Calculated properties

NiCuTi4 (space group P4/mmm) was studied in DFT-r2SCAN, where its unit cell volume equals 89.06 Å³ and its number of formula units Z equals 1. copper antimony ditelluride (space group Pmn2_1) was studied in PBE+D3(BJ), where its unit cell volume equals 194.1 Å³, its number of formula units Z equals 2 and its volume per atom equals 24.26 Å³. Within DFT-PBEsol, ZnPt6Li (space group P4/mmm) is found to have a unit cell volume (8 atoms) of 114.0 Å³. Within r²SCAN+rVV10, CsNaS (space group P4/nmm) is found to have a unit cell volume of 177.1 Å³ and a number of formula units Z of 2. MgSrGe (space group F-43m) was studied in SevenNet-l3i5 (machine-learned potential), where its unit cell volume (Z = 4) equals 353.4 Å³. Bi2SnSb2 (space group R-3m) was studied in r²SCAN+rVV10, where its unit cell volume (hexagonal axes, 15 atoms) equals 460.1 Å³. Within SCAN, hexagonal close-packed lutecium is found to have a unit cell volume of 56.40 Å³, a number of atoms in the cell of 2 and a volume per atom of 28.20 Å³. Within DFT-PBEsol, Mg4SiGeO8 (space group P3m1) is found to have a unit cell volume of 150.7 Å³ and a number of formula units Z of 1. GaCuSiO4 (space group Cc) was studied in r²SCAN+D4, where its unit cell volume equals 311.5 Å³ and its number of formula units Z equals 4. Within DFT-r2SCAN, Ca2Sr2P2O (space group I4/mmm) is found to have a unit cell volume of 345.1 Å³, a number of atoms in the cell of 14 and a volume per atom of 24.65 Å³. Within OFR2, PdLaGe2Si (space group I4mm) is found to have a unit cell volume (Z = 2) of 192.4 Å³. Within SCAN+rVV10, Cd4AuZr (space group P6/mmm) is found to have a unit cell volume (6 atoms) of 118.6 Å³. NiCoSi4 (space group C2/m) was studied in DFT-PBEsol, where its unit cell volume equals 303.4 Å³ and its number of formula units Z equals 4. PdLi2Cl4 (space group Cmce) was studied in DFT-HSE06, where its unit cell volume equals 578.8 Å³ and its number of formula units Z equals 4. Within DFT-PBEsol, PbMn3 (space group Pm-3m) (remark: not the ground state) is found to have a unit cell volume (Z = 1) of 57.63 Å³. Within r²SCAN+rVV10, Y4Si3GeO14 (space group Pm) is found to have a unit cell volume of 284.3 Å³, a number of formula units Z of 1 and a volume per atom of 12.92 Å³.